Computed values

Within r2SCAN, SrLaPt8B2 (P6/mmm) is found to have a formation energy of -0.8 eV per atom.
B1 rubidium iodide was studied in vdW-DF-cx, where its formation energy equals -1.5 eV per atom. When it is measured, the formation enthalpy is -334 kJ/mol, or -1.73 eV/atom (cubic, 298 K).
AgSn₂Sb (R-3m, rhombohedral) was studied in LDA (remark: doubtful: it includes the strain energy of another functional's geometry), where its formation energy equals 0.1 eV per atom.
NiPd (R-3m) was studied in r2SCAN, where its formation energy equals 0.0 eV per atom.
Y5SiS4 (I4/m) was studied in BLYP, where its formation energy equals -1.9 eV per atom.
η-AuSn4 (Ccce) was studied in PBEsol, where its formation energy equals -0.1 eV per atom. When AuSn4 (η, Aea2) is measured, the formation enthalpy is -38.7 kJ/mol, or -0.0802 eV/atom (273 K).
Within r²SCAN+U, Ca₂Co₃O₈ (P6₃mc, hexagonal) is found to have a formation energy of -1.6 eV per atom.
Rh₂NiSi (Fm-3m, cubic) was studied in r2SCAN, where its formation energy equals -0.5 eV per atom.
Within r²SCAN+rVV10, Cr₂RuS₅ (P2₁/c, monoclinic) is found to have a formation energy of -0.8 eV per atom.
Within r2SCAN, Sr₂Pd₃Bi₄ (I4/mmm, tetragonal) is found to have a formation energy of -0.7 eV per atom.
Within r2SCAN, Ni₂RhSb (C2/m, monoclinic) is found to have a formation energy of -0.2 eV per atom.
Within r2SCAN, BaLaAg2Zn2 (P-3m1) is found to have a formation energy of -0.3 eV per atom.
Fe₇Ni₂ (P-3m1, trigonal) was studied in r2SCAN, where its formation energy equals 0.0 eV per atom.
Within r²SCAN+rVV10, Sc₂GeBr₂ (R-3m, rhombohedral) is found to have a formation energy of -1.5 eV per atom.
Mn₂Co₄Ga₂C (I4/mmm, tetragonal) was studied in r2SCAN, where its formation energy equals -0.2 eV per atom.
Hg₂Zn₄S₃Se₃ (P3m1, trigonal) was studied in MACE-MPA-0+D3(BJ) (machine-learned potential), where its formation energy equals -0.6 eV per atom.